## monoclinic InTaP2O12S (Cc), tantalum on the indium site (Ta_{In})
HSE results
remark: further charges may be stable
(2+/+) level relative to the valence band maximum: 3.72 eV
(2+/+) level's depth below the conduction band minimum: 1.32 eV

## HgCdSeTe (I212121)
GGA-PBEsol results
Voigt–Reuss–Hill shear modulus: 13.99 GPa
Young's modulus E in the Hill approximation: 38.11 GPa
VRH Poisson's ratio: 0.362
polycrystalline longitudinal elastic wave velocity v_l: 3.071 km s⁻¹
transverse wave speed c_T in a polycrystalline solid: 1.428 km s⁻¹
elastic-constant Debye temperature T_D: 151.7 K

## tetragonal SnBe2SiP4 (I-4), mobile electrons
HSE06 + SOC results
max. power factor/τ (Seebeck magnitude ≥ 100 μV/K, T = 300 K): 3.1 ×10¹⁰ W/(m K² s)

## rhombohedral intermetallic MgPd3In3 (R-3m), lead substituting for indium (Pb_{In}), 1 in 12
rev-vdW-DF2 results
density of electronic states g(E) within roughly 0.4 eV on either side of the Fermi level: 0.413 states/eV per atom

## UNi2Ge2 (I4/mmm)
r²SCAN results
hyperbolic bandwidth: 0.00 eV
average interband ε₂ between 800 and 2500 nm: 37

## rhombohedral AgScO2(11-20)/t-ZrO2(101) heterointerface
r²SCAN+rVV10 with HSE06 band edges results
valence-band edge of AgScO2 above that of ZrO2: 1.53 eV
conduction-band edge of AgScO2 above that of ZrO2: -0.64 eV

## hexagonal yttrium silicide (YSi2) (P6/mmm)
r²SCAN results
pressure derivative of the highest mode frequency: 9.2 cm-1/GPa
Grüneisen parameter of the highest-frequency mode: 1.99
lowest Grüneisen parameter among modes from 50 cm-1 upward: 1.63
bulk modulus B: 90 GPa

## hexagonal GaNaAsH (P63mc)
GGA-PBEsol results
computed band gap: 1.23 eV

## BaCu2Ga2 (C2/c)
r²SCAN results
real part of the dielectric constant at a wavelength of 633 nm: -2.3
Im(ε) at 633 nm: 17

## monoclinic CrInO4Cl (C2/m)
r²SCAN results
E above hull: 0.0 meV/atom
cohesive energy: 4.36 eV atom⁻¹
calculated density: 3.64 g/cm³

## rhombohedral manganese antimonide (Mn3Sb2) (R-3m)
r²SCAN results
maximum spin moment within an atomic sphere: 3.83 Bohr magnetons
altermagnetic stabilisation energy, min E_other − min E_AM: -34 meV per magnetic atom

## ZnO/Mg0.25Cd0.0625Zn0.6875O heterojunction, strained to ZnO (0001)
HSE06 + SOC results
remark: this method failed a lab check: barrier for holes
valence-band edge of ZnO above that of Mg0.25Cd0.0625Zn0.6875O: 0.235 eV

## orthorhombic intermetallic ScZr3Co4 (Pmmm)
r²SCAN results
net magnetization: 0.28 T
spin polarisation at the Fermi level: 59 %

## tetragonal intermetallic Nb2Cu (P4/nmm)
r²SCAN results
average Bader volume of Nb: 16.9 Å³
average Bader volume of Cu: 14.5 Å³

## Ba3YRu2O9 (P63/mmc)
HSE results
ε_inf: 5.55
refr. index: 2.36
double refraction: 0.500
sub-gap reflectivity R: 0.163
electronic contribution to the polarizability: 31.5 Å³ per formula unit

## HfTi5In2 (I4/mmm)
r²SCAN results
average net Bader charge per Hf atom: -0.45 e
average net Bader charge per Ti atom: 0.53 e
average net Bader charge per In atom: -1.10 e

## weberite FeNiNa2F7
r²SCAN+U results
elastic modulus c44: 43.7 GPa
elastic modulus c55: 29.6 GPa
elastic modulus c66: 39.5 GPa

## orthorhombic gold arsenide (AuAs3) (Pmm2)
r²SCAN results
bare Drude plasma energy: 7.46 eV
minimum unscreened ħω_p over polarizations: 6.34 eV
lowest plasmon energy: 18.17 eV
Q_LSP (−ε′/ε″) at 633 nm: 0.28
α_s (opaque sample): 27 %
visible transmittance T_vis at a film thickness of 10 nm: 16 %

## tetragonal intermetallic MgTa2Zr (P4mm)
GGA-PBEsol results
remark: doubtful
average v_F: 2.652 10⁵ m/s
ħω_p,c: 2.620 eV

## tetragonal barium strontium titanium oxide (Ba3Sr5Ti8O24) (P4/mmm)
r²SCAN results
remark: has imaginary modes
ε_inf: 5.79
refr. index: 2.41
double refraction: 0.001
sub-gap reflectivity R: 0.171
electronic contribution to the polarizability: 71.8 Å³ per formula unit
maximum polar LO phonon wavenumber: 774 cm⁻¹

## X2-Y2SiO5 (C2/c), O vacancy, site 8f at 0.09 0.5 0.14
r²SCAN with HSE06 band edges results
remark: further charges may be stable
number of unpaired electrons in the +2 charge state: 0.00
number of unpaired electrons in the 0 charge state: 0.00
number of unpaired electrons in the -1 charge state: 1
number of unpaired electrons in the -2 charge state: 0.00

## tetragonal strontium palladium gold germanide (Sr2Pd4AuGe3) (P-4m2)
r²SCAN results
average Bader volume of Sr: 18.2 Å³
average Bader volume of Pd: 21.3 Å³
average Bader volume of Au: 23.0 Å³
average Bader volume of Ge: 19.0 Å³

## monoclinic Hg2P2Se6 (C2/c), self-localized hole
r²SCAN+rVV10 results
remark: no self-trapped carrier was found
polaron self-trapping energy: 0.00 eV

## tetragonal Ga4Zn11HgS16Cl4 (P-4)
r²SCAN+rVV10 results
mean atomic volume: 21.1 Å³ per atom